Compound  Symmetry  Theory  Result
InAlPBi  P-4m2  PET-OMAD-S (machine-learned potential)  volume of the conventional unit cell (8 atoms) 225.4 Å³; volume per atom 28.17 Å³
Cd8SeS3Te4  C2  PBEsol  volume of the conventional unit cell 947.5 Å³; number of atoms in the cell 32